DFT (r2SCAN) run on M-type LuTaO4 in C2/c, #15 finished: crystal density = 9.82 g cm⁻³, E_hull (compound itself excluded from the hull) = -60 meV atom⁻¹, cohesive energy of the solid = 7.46 eV atom⁻¹ [experiment: LuTaO4 (phase not stated): density = 9.75 g/cm³]
DFT (PBE) run on Cs3VO4 in I-42m, #121 finished: crystal density = 4.25 g cm⁻³, E_hull (compound itself excluded from the hull) = 19 meV atom⁻¹, cohesive energy of the solid = 4.61 eV atom⁻¹
DFT (PBE) run on ZrO2 in Pnma, #62 finished: net magnetic moment μ = 0.0 μB/atom
DFT (r2SCAN) run on Sm4PdO7 in C2/m finished: formation enthalpy = -3.2 eV atom⁻¹
DFT (PBEsol) run on WTa2N3 in P-6m2 finished: computed band gap E_g = 0.0 eV
DFT (PBEsol) run on Cd2ZnSeTe2 in I-4m2, #119 finished: min. optical phonon freq. at Γ (imag. as negative) = 39.04 cm-1, orientation-averaged phonon thermal conductivity at 300 K = 5.336 W/(m·K), in-plane (⊥ c) lattice thermal conductivity at 300 K = 5.834 W/(m·K), average κ_L at 300 K (isotopically pure) = 5.441 W/(m·K)
hybrid DFT (HSE06) run on NaAgBi2Te4 in Imma, #74 finished: computed minimum direct energy gap = 1.22 eV
DFT (PBEsol) run on TaB2 in P6/mmm, on the lattice of HfB2 finished: min. optical phonon freq. at Γ (imag. as negative) = 351.9 cm-1